First-principles data

formula & symmetry & method & result & measured \\
\hline
Al3Sc(111) on LiYF4(101) (scheelite structure) & - & r2SCAN+rVV10 with HSE06 band edges & electron barrier 3.28 eV & - \\
SiO$_{2}$ & No. 217 & r2SCAN meta-GGA & energy above hull 16 meV/atom; cohesive energy 6.46 eV/atom; density 1.77 g/cm³ & SiO2 (amorphous, quartz glass): density 2210 kg/m³, or 2.21 g/cm³ (293 K); SiO2 (α-quartz, P3121): cohesive energy 1857 kJ/mol (298 K, atomisation enthalpy at 25 °C) \\